crystal	symmetry	method	result
K2Li2Mg3H10	I4/mmm	DFT-r2SCAN	cell volume 385.9 Å³; number of formula units Z 2
Al1 Co1 Ru1	I4mm	BEEF-vdW	cell volume 77.34 Å³; number of formula units Z 2
As1 B2 N1	P-4m2	DFT-PBE	cell volume (4 atoms) 38.76 Å³; volume per atom 9.690 Å³
In2 O6 Sn1 Zn1	R3	DFT-r2SCAN	cell volume (hexagonal axes, 30 atoms) 361.5 Å³; volume per atom 12.05 Å³
C4 Cl1 S1 Ta5	P3m1	DFT-PBEsol	cell volume (11 atoms) 145.1 Å³
ZrNi5Pt3	Imm2	DFT-PBEsol	cell volume (18 atoms) 234.5 Å³
Mo7 Sn1 W24	Fm-3m	DFT-PBEsol	cell volume 2013 Å³; number of formula units Z 4
Nb1 O5 Ta1	Cm	DFT-PBEsol	cell volume 248.0 Å³; number of atoms in the cell 14; volume per atom 17.71 Å³
IrCu	P4/nmm	TM	cell volume (4 atoms) 51.19 Å³; volume per atom 12.80 Å³
Co1 Mn1 Nb1 Ti1	F-43m	DFT-r2SCAN	cell volume (16 atoms) 220.0 Å³
Ba1 H1 I1 O1	P63mc	LAK	cell volume 216.8 Å³; number of formula units Z 2; volume per atom 27.09 Å³
HfO2	P63/mmc	DFT-r2SCAN	cell volume (Z = 6) 481.0 Å³